1. ZnAl₂TeSe₃ [P1, #1], free holes: r2SCAN + SOC Seebeck coefficient at 300 K (doping 1e+18 per cm³) 567 μV/K, Seebeck coefficient at 300 K (doping 1e+19 per cm³) 374 μV/K, Seebeck coefficient at 300 K (doping 1e+20 per cm³) 206 μV/K, Seebeck coefficient at 300 K (doping 1e+21 per cm³) 68 μV/K
2. Ti₅VNi₄ [Pmma, #51]: r²SCAN electrons per atom (filled shells, Ti 3d) 3.0, band centre from the Fermi level (filled shells, Ti 3d) -1.97 eV, electrons per atom (filled shells, V 3d) 3.9, band centre from the Fermi level (filled shells, V 3d) -1.60 eV, electrons per atom (filled shells, Ni 3d) 8.8, band centre from the Fermi level (filled shells, Ni 3d) -2.49 eV
3. K2Li2NpTe4 [C2/m], 237Np Mössbauer spectrum: r2SCAN+rVV10 isomer shift against NpAl2 (Np) 5 mm/s
4. Ca2Ir5Ga2 [R-3m], (01-15) surface: r²SCAN surface energy 1.7 J/m²
5. PdIn₂Ga₃ [P6₃/mmc, #194]: r²SCAN mean Bader basin volume (Pd) 20.2 Å³, mean Bader basin volume (In) 21.3 Å³, mean Bader basin volume (Ga) 17.0 Å³
6. Ta₂WCu [P4/mmm, #123]: r²SCAN shear modulus 58.3 GPa, Young's modulus 161 GPa, Poisson ratio 0.38, density 15.9 g/cm³, hydrostatic bulk modulus 219 GPa, universal anisotropy index 0.23
7. Y₄GeTe₄ [C2/m, #12], T = 600 K: r2SCAN+rVV10 frequency below which heat is carried in 100 nm grains (50%) 52 cm-1, frequency below which heat is carried in 100 nm grains (90%) 121 cm-1
8. BiCr₂SbO₈ [Cmmm, #65]: r2SCAN+U hole mass (along a) 5.2 m_e, hole mass (along c) 6.7 m_e, hole mass (along b) 14 m_e